Computed values

compound	space group	system	functional	remark	result	measured
Al₂CoO₁₈Sr₆Ta₃(010) surface	#71	ISPIN = 1	r²SCAN+rVV10	-	surface energy per unit area 1.77 J/m^2	-
CuRhZr₂	#11	-	DFT-r2SCAN	-	real part of the dielectric constant at a wavelength of 633 nm -1.8; optical dielectric constant (imaginary part, 633 nm) 20	-
As₄Pb₉S₁₅	#160	-	DFT-HSE06	-	theoretical E_gap 2.21 eV	band gap 1.6 eV (gratonite)
CeK₃Pa₃Se₈	#166	-	r²SCAN+rVV10	-	DOS at EF with SOC 0.61 per eV per atom	-
Fe₃Li₆MnO₂₄P₆	#1	-	r²SCAN+U	-	Vzz(Mn) -5.75 ×10²¹ V/m²; asymmetry parameter of the electric field gradient at Mn 0.38; magnitude of CQ(Mn) 45.9 MHz; maximum manganese nuclear quadrupole resonance (NQR) frequency 13.4 MHz	-
ordered Ta₀.₆₂₅Nb₀.₃₇₅	#123	-	r²SCAN-L	-	average DOS within approximately ±0.2 eV of the Fermi level 1.477 states/eV per atom	-
Ag₆Ca₂Sn	#12	-	DFT-r2SCAN	-	unscreened free-electron (Drude) plasma energy 4.00 eV; lowest principal unscreened plasma frequency 3.36 eV; lowest-energy plasmon 9.19 eV; Q_LSP (−ε′/ε″) at 633 nm 0.79; solar energy absorption of an opaque layer 31 %; luminous transmittance T_lum for a 10 nm thin film 30 %	-
O₁₃Sr₂Ti₆	#12	-	GW (G0W0 from r²SCAN+U)	-	QP weight at the VBM 0.63; Z factor at the conduction band edge 0.68	-
Ce₃K₄PuSe₈	#166	-	r²SCAN+rVV10	-	E above hull 1 meV atom⁻¹; atomisation energy per atom 4.61 eV atom⁻¹; crystal density 4.89 g cm⁻³; ΔHf (incl. SOC) -1.972 eV atom⁻¹	-
BrI₃Sn	#31	-	PET-MAD-S 1.6+D3(BJ) (machine-learned potential)	-	heat of formation -0.77 eV atom⁻¹	-
double perovskite Ca₂INaO₆	-	Li-on-Ca substitution (LiCa)	r²SCAN with HSE06 band edges	further charges may be stable	acceptor level (0/−1) above Ev 1.60 eV; acceptor level (0/−1) below Ec 3.28 eV	-
Co₂RhSc₃	#123	-	N12	doubtful: it includes the strain energy of another functional's geometry	heat of formation -0.55 eV atom⁻¹	-